First-principles data

[PBEsol+U, of the electrons alone, at long wavelengths] CrTiSbO6 (space group P2/c, no. 13): optical refractive index = 2.585, birefringence = 0.255
[PBE+U] ilmenite cobalt metatitanate (remark: of the electrons alone, at long wavelengths): optical refractive index = 2.50, birefringence = 0.213
[B3LYP] ErFeO3 (erbium ferrite) (space group Pnma, no. 62) (remark: of the electrons alone, at long wavelengths): optical refractive index = 2.29, birefringence = 0.0642
[HSE06, on the structure from r2SCAN+U, of the electrons alone, at long wavelengths] Na2LiTiF6 (space group P2_1/c, no. 14): optical refractive index = 1.431, birefringence = 0.007
[r2SCAN, of the electrons alone, at long wavelengths] AcZrNbO6 (space group P-31c, no. 163): optical refractive index = 2.044, birefringence = 0.187